First-principles data

Formula & Symmetry & Functional & Result \\
\hline
Y5Ag4Au & P4/mmm & r²SCAN & energy above hull (E$_{hull}$) 4 meV atom⁻¹; E$_{coh}$ 4.00 eV/atom; electronic DOS g(E$_F$) 0.55 per eV per atom; unenhanced Sommerfeld coefficient γ 12.9 mJ/(mol K²); calculated density 7.53 g/cm^3; E$_{form}$ (SOC) -0.453 eV/atom \\
NbMn$_2$ & #194 & r²SCAN & energy above hull (E$_{hull}$) 0.0 meV atom⁻¹; E$_{coh}$ 4.35 eV/atom; electronic DOS g(E$_F$) 0.78 per eV per atom; unenhanced Sommerfeld coefficient γ 5.49 mJ/(mol K²); calculated density 7.65 g/cm^3 \\
NaIr$_4$P$_{12}$ & #204 & r²SCAN & energy above hull (E$_{hull}$) 25 meV atom⁻¹; E$_{coh}$ 4.84 eV/atom; electronic DOS g(E$_F$) 0.47 per eV per atom; unenhanced Sommerfeld coefficient γ 18.9 mJ/(mol K²); calculated density 7.32 g/cm^3; E$_{form}$ (SOC) -0.702 eV/atom \\
LaCeSe$_2$S & #63 & r2SCAN+rVV10 & energy above hull (E$_{hull}$) 19 meV atom⁻¹; E$_{coh}$ 5.75 eV/atom; electronic DOS g(E$_F$) 0.12 per eV per atom; unenhanced Sommerfeld coefficient γ 1.35 mJ/(mol K²); calculated density 5.57 g/cm^3 \\
MnCo$_2$Al$_4$ & #166 & r²SCAN & energy above hull (E$_{hull}$) 21 meV atom⁻¹; E$_{coh}$ 4.28 eV/atom; electronic DOS g(E$_F$) 0.33 per eV per atom; unenhanced Sommerfeld coefficient γ 5.39 mJ/(mol K²); calculated density 5.03 g/cm^3 \\
BaCu2Zn5 & Immm & r²SCAN & energy above hull (E$_{hull}$) 98 meV atom⁻¹; E$_{coh}$ 2.25 eV/atom; electronic DOS g(E$_F$) 0.49 per eV per atom; unenhanced Sommerfeld coefficient γ 9.28 mJ/(mol K²); calculated density 6.66 g/cm^3 \\
Mo$_3$Fe$_2$N & #213 & r²SCAN & energy above hull (E$_{hull}$) 53 meV atom⁻¹; E$_{coh}$ 5.30 eV/atom; electronic DOS g(E$_F$) 0.68 per eV per atom; unenhanced Sommerfeld coefficient γ 9.60 mJ/(mol K²); calculated density 9.14 g/cm^3 \\
WIr$_2$ & #63 & r²SCAN & energy above hull (E$_{hull}$) 100 meV atom⁻¹; E$_{coh}$ 7.67 eV/atom; electronic DOS g(E$_F$) 0.59 per eV per atom; unenhanced Sommerfeld coefficient γ 4.20 mJ/(mol K²); calculated density 21.44 g/cm^3; E$_{form}$ (SOC) -0.259 eV/atom \\
CrHfSe$_4$ & #10 & r2SCAN+rVV10 & energy above hull (E$_{hull}$) 60 meV atom⁻¹; E$_{coh}$ 4.61 eV/atom; electronic DOS g(E$_F$) 0.42 per eV per atom; unenhanced Sommerfeld coefficient γ 5.94 mJ/(mol K²); calculated density 6.68 g/cm^3; E$_{form}$ (SOC) -1.067 eV/atom \\
NaIr$_2$Ga$_2$ & #127 & r²SCAN & energy above hull (E$_{hull}$) 0.0 meV atom⁻¹; E$_{coh}$ 4.60 eV/atom; electronic DOS g(E$_F$) 0.22 per eV per atom; unenhanced Sommerfeld coefficient γ 2.60 mJ/(mol K²); calculated density 11.75 g/cm^3; E$_{form}$ (SOC) -0.380 eV/atom \\
HfTa4Ir5 & P4/mmm & r²SCAN & energy above hull (E$_{hull}$) 51 meV atom⁻¹; E$_{coh}$ 8.06 eV/atom; electronic DOS g(E$_F$) 0.71 per eV per atom; unenhanced Sommerfeld coefficient γ 16.7 mJ/(mol K²); calculated density 19.24 g/cm^3; E$_{form}$ (SOC) -0.687 eV/atom \\
CoAuSb$_2$ & #164 & r²SCAN & energy above hull (E$_{hull}$) 89 meV atom⁻¹; E$_{coh}$ 3.32 eV/atom; electronic DOS g(E$_F$) 0.51 per eV per atom; unenhanced Sommerfeld coefficient γ 4.84 mJ/(mol K²); calculated density 10.41 g/cm^3; E$_{form}$ (SOC) -0.006 eV/atom \\